[r2SCAN+rVV10] RbAuPSe₂S (space group C2/m): band centre from the valence band top (filled shells, Se 4p) = -2.74 eV, electrons per atom (filled shells, S 3p) = 4.7, band centre from the valence band top (filled shells, S 3p) = -2.41 eV
[r2SCAN+U] brannerite (UTi₂O₆): hole mass (at 30° from the normal to the ab plane) = 10 m_e, hole mass (along b) = 10 m_e, hole mass (at 30° from a) = 21 m_e